{"compound": "In5C3N", "space_group": "P63mc", "method": "PET-MAD-S 1.6 (machine-learned potential)", "unit cell volume [Å³]": 300.5, "number of formula units Z": 2, "volume per atom [Å³]": 16.70}